Calculated properties

the ZnS(110) [F-43m]/ZnSiO3(100) [C2/c] heterojunction was studied in r²SCAN+rVV10 with HSE06 band edges, where its valence offset (film less substrate) equals 2.05 eV and its conduction offset (film less substrate) equals -0.10 eV. TaAg2In (space group P2/m) was studied in PET-OMat-S (machine-learned potential), where its formation energy equals 0.27 eV/atom. Within HSE06+SOC, electrons in Zr2TiNi3PdAs4 (space group Pm) is found to have a Seebeck coefficient at 300 K (doping 1e+18 per cm³) of 1 μV/K, a Seebeck coefficient at 300 K (doping 1e+19 per cm³) of 0 μV/K, a Seebeck coefficient at 300 K (doping 1e+20 per cm³) of -5 μV/K and a Seebeck coefficient at 300 K (doping 1e+21 per cm³) of -42 μV/K. Within r²SCAN+rVV10, C18H6Mn3O12 (space group P21/c) is found to have an electrons per atom (filled shells, O 2p) of 4.7 and a band centre from the valence band top (filled shells, O 2p) of -5.37 eV.